Task: estimate the r²SCAN result for the (100) surface of LiCaSb [Pnma] (ending in Ca over Li, from the bulk band edges).
Answer: surface electron affinity 1.00 eV

Task: estimate the r2SCAN+rVV10 result for the (112) Cu1 La1 Se1 Te1 surface [#14] (La2CuTeSe-terminated, with Se beneath, from the bulk band edges).
Answer: surface electron affinity 3.66 eV

Task: estimate the LDA result for the (10-10) Ba1 O3 Pd1 surface [#186] (9.8 Å film).
Answer: surface electron affinity 2.25 eV

Q: What does r2SCAN+U give for the (001) Ba2 Mo1 O6 Y1 surface [#2] (O-terminated, with 2 Ba beneath, from the bulk band edges)?
A: The surface electron affinity is 1.52 eV.

Q: What does r2SCAN+U give for the (0001) surface of MnHfO3 [R-3] (ending in Mn over 3 O, from the bulk band edges)?
A: The surface electron affinity is 0.99 eV.

Q: What does r²SCAN give for the (100) surface of K2VO2F3 [Pnma] (ending in 2 O over K, F, V and KF, from the bulk band edges)?
A: The surface electron affinity is 3.40 eV.

Q: What does HSE give for the (110) Pb2 S3 Se3 Sn4 surface [#10] (3.6 Å film)?
A: The surface electron affinity is 3.85 eV.

Task: estimate the r²SCAN result for the (10-10) Ca4 O9 V2 surface [#165] (terminated by 2 Ca, with O beneath, from the bulk band edges).
Answer: surface electron affinity 1.27 eV

Task: estimate the HSE result for the (11-2) O5 Ta1 V1 surface [#14] (terminated by 2 O, with half a plane of O and 2 V beneath, from the bulk band edges).
Answer: surface electron affinity 6.63 eV

Task: estimate the r²SCAN result for the (10-10) Mg1 S2 Zn1 surface [#156] (ZnS-terminated, with MgS beneath, from the bulk band edges).
Answer: surface electron affinity 3.99 eV

Task: estimate the HSE result for the (001) O6 Rh1 Sr1 Y2 surface [#14] (O-terminated, with O and SrRh beneath, from the bulk band edges).
Answer: surface electron affinity 2.52 eV

Q: What does HISS give for a two-dimensional structure of Ga2 Mg2 S5 (two layers, turned 180°, S over S)?
A: The electron affinity is 3.47 eV.

Q: What does GGA-PBEsol give for a H-on-F substitution (HF) in a sheet of F2 O6 P2 Zr1 (1 in 6) (remark: doubtful)?
A: The electron affinity is 3.19 eV.

Q: What does HSE give for the (10-11) Ba1 Mg2 Sb2 surface [#164] (Mg-terminated, with Sb beneath, from the bulk band edges)?
A: The surface electron affinity is 2.58 eV.

Q: What does r²SCAN give for the (001) β-copper(II) pyrophosphate surface (terminated by half a plane of Cu, with 2 O beneath, from the bulk band edges)?
A: The surface electron affinity is 5.45 eV.

Task: estimate the HSE result for the (001) Mg2 O3 Sr1 surface [#71] (Mg-terminated, with O beneath, from the bulk band edges).
Answer: surface electron affinity 0.31 eV

Task: estimate the r²SCAN result for the (110) Be1 Mg1 O4 Zn2 surface [#121] (MgBeO2-terminated, with O beneath, from the bulk band edges).
Answer: surface electron affinity 3.18 eV

Task: estimate the HSE result for the (110) tetragonal calcium chloride surface (Cl-terminated, with Ca2Cl2 beneath, from the bulk band edges).
Answer: surface electron affinity 1.94 eV

Q: What does HSE give for the (001) surface of Al2SbAs [P-4m2] (ending in half a plane of Al over As, from the bulk band edges)?
A: The surface electron affinity is 4.16 eV.

Q: What does HSE give for the (11-20) surface of Mg2ScNbO6 [R3] (ending in O over 2 O, from the bulk band edges)?
A: The surface electron affinity is 2.69 eV.

Q: What does HSE give for the (010) Ge1 S3 Si1 surface [#14] (S-terminated, with Ge beneath, from the bulk band edges)?
A: The surface electron affinity is 3.77 eV.

Q: What does HSE give for the (110) surface of SnP4O11 [Cmce] (ending in O (out of PO2) over PO (out of PO2) and PO2, from the bulk band edges)?
A: The surface electron affinity is 2.62 eV.

Task: estimate the HSE result for the (001) Ba2 Cl7 Er1 surface [#14] (Cl-terminated, with Ba, Cl and Cl beneath, from the bulk band edges) (remark: 4f levels left out).
Answer: surface electron affinity 1.19 eV

Task: estimate the r²SCAN result for the (001) Cu2 Ga2 S1 Se3 surface [#5] (Se-terminated, with Ga beneath, from the bulk band edges).
Answer: surface electron affinity 4.43 eV

Task: estimate the r2SCAN+rVV10 result for the (100) surface of RbNaS [P4/nmm] (ending in half a plane of RbNaS over RbNaS, from the bulk band edges).
Answer: surface electron affinity 0.97 eV

Task: estimate the HSE result for the (001) In1 O6 Sr2 Ta1 surface [#12] (terminated by half a plane of In, with O beneath, from the bulk band edges).
Answer: surface electron affinity -0.37 eV

Task: estimate the r²SCAN result for a (011) slab of parakeldyshite (Na2ZrSi2O7) (Na-terminated, with O beneath, from the bulk band edges).
Answer: surface electron affinity 0.96 eV

Task: estimate the HSE result for the (010) Cr1 F6 Sr1 surface [#12] (terminated by 2 F, with SrCrF2 beneath, from the bulk band edges).
Answer: surface electron affinity 6.73 eV

Task: estimate the r²SCAN result for the (001) C2 O12 P2 Sn4 surface [#14] (terminated by half a plane of Sn, with O beneath, from the bulk band edges).
Answer: surface electron affinity 3.58 eV

Q: What does r²SCAN give for the (001) calcium pyrovanadate surface [#2] (O-terminated, with O and O beneath, from the bulk band edges)?
A: The surface electron affinity is 5.34 eV.

Q: What does LDA give for the (010) surface of CaYO4 [Cm] (7.5 Å film)?
A: The surface electron affinity is 5.34 eV.

Q: What does GGA-PBEsol give for the (001) Se4 Zr5 surface [#87] (3.6 Å film)?
A: The surface electron affinity is 3.53 eV.